Computed values

Within DFT-r2SCAN, BaSrCu2Se2F2 (P4mm) is found to have a cell volume V of 154.2 Å³ and a number of formula units Z of 1.